Task: estimate the r2SCAN result for Al6CuPt2 (P-3m1).
Answer: unit-cell volume (9 atoms) 150.4 Å³

Task: estimate the SevenNet-0 (machine-learned potential) result for O8SSeTe2 (Cm).
Answer: conventional cell volume (Z = 2) 396.2 Å³

Q: What does MACE-MPA-0 (machine-learned potential) give for GeO3Zn2 (C2)?
A: The unit cell volume (24 atoms) is 309.2 Å³.

Task: estimate the PBE0 result for rhombohedral BiI3.
Answer: volume of the conventional unit cell (hexagonal axes) 1194 Å³ and number of atoms in the cell 24

Task: estimate the r2SCAN result for Al3As4In (P3m1).
Answer: cell volume V 193.6 Å³ and number of formula units Z 1

Task: estimate the OFR2 result for C2N3Nb5 (P-6m2).
Answer: conventional cell volume 110.1 Å³, number of atoms in the cell 10 and volume per atom 11.01 Å³

Task: estimate the PBE result for TiPdGe (P-62m).
Answer: unit-cell volume 142.8 Å³ and number of atoms in the cell 9

Q: What does PBEsol give for SSe2Sn4Te (P2/m)?
A: The cell volume is 215.0 Å³, the number of atoms in the cell is 8 and the volume per atom is 26.88 Å³.

Q: What does r2SCAN give for BaZn4O5 (Cmc21)?
A: The unit cell volume is 547.2 Å³ and the number of atoms in the cell is 40.

Task: estimate the r²SCAN+rVV10 result for BaLu2O4 (Pnma).
Answer: cell volume 410.5 Å³ and number of atoms in the cell 28

Task: estimate the PBEsol result for GeMoO8Y2 (I-4).
Answer: conventional cell volume (24 atoms) 282.1 Å³ and volume per atom 11.76 Å³

Task: estimate the r²SCAN+U result for F3Li2MnO4Sr2 (P-421m).
Answer: unit cell volume (24 atoms) 321.6 Å³

Task: estimate the r2SCAN result for Na5VWS8 (P-4).
Answer: unit cell volume 358.9 Å³ and number of formula units Z 1

Task: estimate the PBEsol result for C2K2Pd (P-3m1).
Answer: volume of the conventional unit cell 116.1 Å³ and number of atoms in the cell 5

Q: What does PBE give for BaSrZr2O6 (Pm)?
A: The cell volume V is 148.4 Å³, the number of formula units Z is 1 and the volume per atom is 14.84 Å³.

Task: estimate the PET-OMAD-S (machine-learned potential) result for AlIn2NSb2 (Imm2).
Answer: cell volume 295.8 Å³, number of atoms in the cell 12 and volume per atom 24.65 Å³

Q: What does HSE06 give for Ag3Cu (I4/mmm)?
A: The volume of the conventional unit cell (8 atoms) is 131.2 Å³.

Task: estimate the PBEsol result for Sr2ZrSnO6 (C2/m).
Answer: unit cell volume (20 atoms) 269.3 Å³

Task: estimate the r²SCAN+U result for Ca2ScUO6 (P21/c).
Answer: unit cell volume (20 atoms) 266.4 Å³

Task: estimate the PBEsol result for GeMn2Nb (Ama2).
Answer: unit cell volume (16 atoms) 206.3 Å³

Q: What does r2SCAN give for ZnYAl4 (P-3m1)?
A: The unit cell volume is 224.0 Å³ and the number of atoms in the cell is 12.

Task: estimate the MS-B86bl result for AgO4TaZn (I-4).
Answer: unit cell volume 241.9 Å³ and number of formula units Z 2

Task: estimate the PBEsol result for GaAlSb2 (Cm).
Answer: cell volume 694.7 Å³ and number of atoms in the cell 24

Task: estimate the PBEsol result for Nb3Al5 (Cmmm).
Answer: unit-cell volume 257.3 Å³, number of formula units Z 2 and volume per atom 16.08 Å³